{"formula": "(010)-oriented CuMg2P2O8 surface", "sg": "#2", "case": "outermost layer a half-occupied layer of Cu, subsurface O", "xc": "r2SCAN", "Cu magnetic moment (topmost sites, within atomic spheres) [μB]": 0.62}
{"formula": "(0001)-oriented CrYTeO6 surface", "sg": "#163", "case": "outermost layer a half-occupied layer of Y, subsurface 3 O", "xc": "r2SCAN+U", "Cr magnetic moment (topmost sites, within atomic spheres) [μB]": 2.31}
{"formula": "(010)-oriented K2Cu3Se4O12 surface", "sg": "#2", "case": "outermost layer K, subsurface O", "xc": "r2SCAN", "Cu magnetic moment (topmost sites, within atomic spheres) [μB]": 0.64}
{"formula": "BiRuSbO6", "sg": "P-31c", "case": "(0001) surface, ending in half a plane of Bi over 3 O", "xc": "r2SCAN", "Ru magnetic moment (topmost sites, within atomic spheres) [μB]": 1.04}
{"formula": "Cu4YBa2O8 (Y124)", "case": "(110) facet, outermost layer CuO, subsurface O", "xc": "r2SCAN", "Cu magnetic moment (topmost sites, within atomic spheres) [μB]": 0.49}
{"formula": "(010)-oriented RuFeBa4O8 surface", "sg": "#65", "case": "outermost layer Ba2O2, subsurface FeRuO4", "xc": "r2SCAN+U", "Ru magnetic moment (topmost sites, within atomic spheres) [μB]": 1.54, "Fe magnetic moment (topmost sites, within atomic spheres) [μB]": 3.89}
{"formula": "EuCuP", "sg": "P63/mmc", "case": "(10-11) surface, ending in half a plane of Eu over Cu", "xc": "r2SCAN", "Eu magnetic moment (topmost sites, within atomic spheres) [μB]": 6.89}
{"formula": "(110)-oriented Mo2VO6 surface", "sg": "#136", "case": "outermost layer O, subsurface 2 O", "xc": "r2SCAN", "V magnetic moment (topmost sites, within atomic spheres) [μB]": 1.35}
{"formula": "CaCrP2O7", "sg": "P-1", "case": "(101) surface, ending in half a plane of O over Cr", "xc": "r2SCAN+U", "Cr magnetic moment (topmost sites, within atomic spheres) [μB]": 3.13}
{"formula": "(010)-oriented alpha-VO4Te surface", "case": "outermost layer O, subsurface V, Te and O", "xc": "r2SCAN+U", "V magnetic moment (topmost sites, within atomic spheres) [μB]": 0.04}
{"formula": "Gd2Zn(SO4)2(TeO3)2", "sg": "P-1", "case": "(001) surface, ending in half a plane of Zn over O", "xc": "r2SCAN", "Gd magnetic moment (topmost sites, within atomic spheres) [μB]": 6.84}
{"formula": "(111)-oriented Ni2EuP4 surface", "sg": "#70", "case": "outermost layer Eu, subsurface 2 P", "xc": "r2SCAN", "Eu magnetic moment (topmost sites, within atomic spheres) [μB]": 6.80}
{"formula": "(001)-oriented BaCuO4 surface", "sg": "#2", "case": "outermost layer O, subsurface BaO", "xc": "r2SCAN", "O magnetic moment (topmost sites, within atomic spheres) [μB]": 0.36}
{"formula": "Eu3Al2As4", "sg": "C2/c", "case": "(110) surface, ending in Eu over As", "xc": "r2SCAN+rVV10", "Eu magnetic moment (topmost sites, within atomic spheres) [μB]": 6.89}
{"formula": "(10-11)-oriented Fe2Gd5B6 surface", "sg": "#166", "case": "outermost layer a half-occupied layer of B, subsurface Gd, Gd, 2 B and Fe", "xc": "r2SCAN", "Gd magnetic moment (topmost sites, within atomic spheres) [μB]": 7.08}
{"formula": "(001)-oriented Ru2Ca4O9 surface", "sg": "#14", "case": "outermost layer O, subsurface O and O", "xc": "r2SCAN", "Ru magnetic moment (topmost sites, within atomic spheres) [μB]": 0.88}
{"formula": "EuCr2As2", "sg": "I4/mmm", "case": "(103) surface, ending in Cr over As", "xc": "r2SCAN", "Cr magnetic moment (topmost sites, within atomic spheres) [μB]": 3.38, "Eu magnetic moment (topmost sites, within atomic spheres) [μB]": 6.81}
{"formula": "SrMn2Sb2", "sg": "P-3m1", "case": "(10-11) surface, ending in Mn over Sb", "xc": "r2SCAN+rVV10", "Mn magnetic moment (topmost sites, within atomic spheres) [μB]": 4.20}
{"formula": "(001)-oriented β-CuNa2P2O7 surface", "case": "outermost layer a half-occupied layer of CuO2, subsurface O", "xc": "r2SCAN", "Cu magnetic moment (topmost sites, within atomic spheres) [μB]": 0.65}
{"formula": "BaCrF5", "sg": "P212121", "case": "(010) surface, ending in half a plane of F over BaCrF, F, half a plane of F and F", "xc": "r2SCAN+U", "Cr magnetic moment (topmost sites, within atomic spheres) [μB]": 2.34}
{"formula": "(001)-oriented Pt2Fe surface", "sg": "#63", "case": "outermost layer Pt2Fe, subsurface Pt2Fe", "xc": "r2SCAN", "Fe magnetic moment (topmost sites, within atomic spheres) [μB]": 3.43, "Pt magnetic moment (topmost sites, within atomic spheres) [μB]": 0.35}
{"formula": "(11-1)-oriented MoSi2O6 surface", "sg": "#15", "case": "outermost layer O, subsurface Si", "xc": "r2SCAN+U", "Mo magnetic moment (topmost sites, within atomic spheres) [μB]": 1.04}
{"formula": "NaLa2OsO6", "sg": "P21/c", "case": "(010) surface, ending in O over O", "xc": "r2SCAN", "Os magnetic moment (topmost sites, within atomic spheres) [μB]": 1.21}
{"formula": "(110)-oriented GdTe surface", "sg": "#225", "case": "outermost layer GdTe, subsurface GdTe", "xc": "r2SCAN+rVV10", "Gd magnetic moment (topmost sites, within atomic spheres) [μB]": 7.17}